Calculated properties

cubic VIrZn₂ (No. 216), Mössbauer signal from 193Ir nuclei
functional: r²SCAN
Ir isomer shift δ (vs. Ir metal): 1.01 mm/s
Mössbauer quadrupole splitting of iridium: 0.00 mm/s

tetragonal SrIr₂Al₂ (No. 139), Mössbauer signal from 193Ir nuclei
functional: r²SCAN
Ir isomer shift δ (vs. Ir metal): 1.82 mm/s

hexagonal Y₂WIr₃ (No. 194), Mössbauer signal from 193Ir nuclei
functional: r²SCAN
Ir isomer shift δ (vs. Ir metal): 1.26 mm/s

rhombohedral Pt₃IrS₈ (No. 166), Mössbauer signal from 193Ir nuclei
functional: r2SCAN+rVV10
Ir isomer shift δ (vs. Ir metal): -0.21 mm/s

hexagonal Y₃IrGa₃Si₂ (No. 189), Mössbauer signal from 193Ir nuclei
functional: r²SCAN
Ir isomer shift δ (vs. Ir metal): 0.30 mm/s

V5IrPt4 (P4/mmm), 193Ir Mössbauer spectrum
functional: r²SCAN
Ir isomer shift δ (vs. Ir metal): 1.42 mm/s

cubic Sr₂Ca₆IrAg (No. 225), Mössbauer signal from 193Ir nuclei
functional: r²SCAN
Ir isomer shift δ (vs. Ir metal): 2.80 mm/s
Mössbauer quadrupole splitting of iridium: 0.00 mm/s

monoclinic IrWTe₄ (No. 8), Mössbauer signal from 193Ir nuclei
functional: r2SCAN+rVV10
Ir isomer shift δ (vs. Ir metal): -0.69 mm/s